Simulation summary

compound, symmetry, method, n-type DOS effective mass [m_0], Nc at 300 K [per cm³], energy distance from the lowest conduction band to the next [eV], hole effective mass mp* [m_0], valence-band density-of-states effective mass [m_0], 300 K effective density of valence-band states NV [per cm³]
trigonal K2Cr2HAsO10, P3221, r²SCAN, 5.9, 3.6e+20, 0.00, 21, 20, 2.2e+21